Calculated properties

## ordered MgTe$_{0.8}$Se$_{0.2}$ (R-3m, rhombohedral)
HSE06+D3 results
volume of the conventional unit cell (hexagonal axes, 30 atoms): 704.4 Å³

## AgCdInSe$_{3}$ (Cm, monoclinic)
HSE06 hybrid DFT results
volume of the conventional unit cell: 342.9 Å³
number of formula units Z: 2

## AsCdInTe (Pmn2$_{1}$, orthorhombic)
r2SCAN+rVV10 results
volume of the conventional unit cell: 249.1 Å³
number of atoms in the cell: 8

## chalcopyrite zinc germanium arsenide
r2SCAN meta-GGA results
volume of the conventional unit cell (16 atoms): 359.5 Å³

## C$_{3}$Ge$_{3}$Sc$_{4}$Ti$_{2}$ (C2/c, monoclinic)
r2SCAN meta-GGA results
volume of the conventional unit cell (48 atoms): 737.8 Å³

## pyrochlore O$_{7}$Sn$_{2}$Ta$_{2}$
DFT (PBEsol) results
volume of the conventional unit cell: 1193 Å³
number of atoms in the cell: 88

## Ir$_{7}$Pt (Cmmm, orthorhombic)
vdW-DF-C09 results
volume of the conventional unit cell: 228.6 Å³
number of formula units Z: 2

## ZnTaO3 (P-1)
r2SCAN meta-GGA results
volume of the conventional unit cell (Z = 2): 136.9 Å³

## GaAl4N2As3 (I-4m2)
MS-PBEl results
volume of the conventional unit cell: 342.3 Å³
number of formula units Z: 2
volume per atom: 17.11 Å³

## GeTa (Pnma, orthorhombic)
DFT (PBEsol) results
volume of the conventional unit cell (Z = 4): 130.7 Å³

## pyrite iridium oxide
r2SCAN meta-GGA results
volume of the conventional unit cell: 117.8 Å³
number of formula units Z: 4
volume per atom: 9.816 Å³

## AsGePSnZn (P1, triclinic)
SOGGA results
volume of the conventional unit cell (Z = 1): 105.6 Å³
volume per atom: 21.12 Å³

## scheelite SrWO4 (I41/a)
AM05 results
volume of the conventional unit cell (24 atoms): 354.0 Å³

## CdCu (P-6m2, hexagonal)
PET-OMAD-S (machine-learned potential) results
volume of the conventional unit cell (Z = 1): 31.20 Å³
volume per atom: 15.60 Å³

## Hf2Pd3Ag (P4mm)
DFT (PBEsol) results
volume of the conventional unit cell (Z = 1): 101.0 Å³

## MgRb$_{2}$S$_{4}$Zn$_{2}$ (C2/m, monoclinic)
r2SCAN meta-GGA results
volume of the conventional unit cell: 423.0 Å³
number of atoms in the cell: 18
volume per atom: 23.50 Å³

## RuNi3Si8 (Cmmm)
GFN1-xTB (tight binding) results
volume of the conventional unit cell: 365.0 Å³
number of atoms in the cell: 24
volume per atom: 15.21 Å³

## defect stannite zinc indium selenide
r2SCAN meta-GGA results
volume of the conventional unit cell (Z = 2): 386.0 Å³

## Cr$_{2}$FN (R-3m, rhombohedral)
MACE-MPA-0 (machine-learned potential) results
volume of the conventional unit cell (hexagonal axes): 176.8 Å³
number of atoms in the cell: 12

## Ba$_{3}$HgP$_{4}$Zn (Cm, monoclinic)
DFT (PBEsol) results
volume of the conventional unit cell (Z = 2): 465.4 Å³

## SrAl2As2 (R-3m)
DFT (PBEsol) results
volume of the conventional unit cell (hexagonal axes, Z = 3): 366.8 Å³
volume per atom: 24.46 Å³

## CoGe$_{2}$Mn$_{2}$Ru (P-6m2, hexagonal)
DFT (PBEsol) results
volume of the conventional unit cell (Z = 1): 75.27 Å³
volume per atom: 12.55 Å³

## IrMo$_{4}$Pt$_{3}$ (Amm2, orthorhombic)
HSE06 hybrid DFT results
volume of the conventional unit cell: 236.5 Å³
number of atoms in the cell: 16
volume per atom: 14.78 Å³

## C$_{3}$SiTi$_{2}$V$_{2}$ (P6$_{3}$/mmc, hexagonal)
r2SCAN meta-GGA results
volume of the conventional unit cell: 171.0 Å³
number of formula units Z: 2